HfO (space group P-62m) by PBEsol -> DOS near EF (about ±0.2 eV) 0.033 states/eV per atom
VTaRh6 (space group P4/mmm) by optB86b-vdW -> DOS near EF (about ±0.2 eV) 0.544 states/eV per atom
Sn2HgBi2 (space group P-1), (001) facet, 17.2 Å thick film by OFR2 -> DOS near EF (about ±0.2 eV) 0.468 states/eV per atom
Zr3In (space group P63/mmc), in the unit cell of Ti3In by r2SCAN -> DOS near EF (about ±0.2 eV) 0.753 states/eV per atom
Pd2Ag2Zn (space group I4/mmm) by WC -> DOS near EF (about ±0.2 eV) 0.247 states/eV per atom
VFeSb (space group P63/mmc) by PBEsol -> DOS near EF (about ±0.2 eV) 1.389 states/eV per atom, spin polarization ratio near the Fermi energy 12.39 %
V2CO (space group P63/mmc) by MS-PBEl -> DOS near EF (about ±0.2 eV) 0.572 states/eV per atom
TiNbMo4 (space group P-3m1) by r2SCAN -> DOS near EF (about ±0.2 eV) 0.745 states/eV per atom
HfZrAu2 (space group P4mm) by rev-vdW-DF2 -> DOS near EF (about ±0.2 eV) 0.519 states/eV per atom, avg. Fermi velocity vF 4.684 10⁵ m/s
Al2B (space group P-3m1) by LDA -> DOS near EF (about ±0.2 eV) 0.265 states/eV per atom
L12 Ni3Ge by HSE12s -> DOS near EF (about ±0.2 eV) 0.358 states/eV per atom, avg. Fermi velocity vF 1.916 10⁵ m/s
RuNiCu (space group Imm2), pressurized to 7.5 GPa by rev-vdW-DF2 -> DOS near EF (about ±0.2 eV) 1.479 states/eV per atom, avg. Fermi velocity vF 2.080 10⁵ m/s
Mg4PtPdGe2 (space group P-6m2), (11-20) facet, 8.8 Å thick film by r2SCAN -> DOS near EF (about ±0.2 eV) 0.203 states/eV per atom
BaIr2Ga5 (space group Immm), +1.5% shear strain between [001] and [100] by HSE06 -> DOS near EF (about ±0.2 eV) 0.356 states/eV per atom
Mo5RuAgAl (space group Pmm2) by r2SCAN -> DOS near EF (about ±0.2 eV) 0.601 states/eV per atom
Ti4Mo3Cu (space group Pmmm) by HSE06 -> DOS near EF (about ±0.2 eV) 0.828 states/eV per atom